Calculated properties

crystal, symmetry, functional, result
tetragonal CeIrSi, I4_1md, HSE12s, cell volume V 234.8 Å³; number of formula units Z 4
orthorhombic ZrCoSi, Pnma, DFT (r2SCAN), cell volume V (Z = 4) 175.5 Å³
tetragonal TiNi6Ga, P4/mmm, DFT (PBEsol), cell volume V 88.85 Å³; number of atoms in the cell 8
monoclinic YCuSnS3, P2_1/m, hybrid DFT (HSE06), cell volume V (12 atoms) 265.4 Å³